SevenNet-l3i5 (machine-learned potential) predicts that Y4PN3 (Pm-3m) has a cell volume V of 135.8 Å³ and a number of atoms in the cell of 8. r2SCAN predicts that intermetallic Nb6InBi (Pm-3) has a cell volume V (8 atoms) of 151.8 Å³. vdW-DF-cx gives hafnium tantalum titanium silicide (HfTa2TiSi4) (R3m) a cell volume V (hexagonal axes) of 413.5 Å³, a number of formula units Z of 3 and a volume per atom of 17.23 Å³. PET-OMat-S (machine-learned potential) predicts that intermetallic CoPt3Cu2 (Pmm2) has a cell volume V of 82.95 Å³ and a number of atoms in the cell of 6.